crystal, space group, system, functional, substitution energy [eV]
trigonal Se, P3₁21, "substitutional Sb impurity, substitution level 1/27", r²SCAN+D3(BJ), 0.25
SiO₂, P1, "B dopant on a Si site (site 2 of 4), substitution level 1/8", MACE-MPA-0 (machine-learned potential), 3.68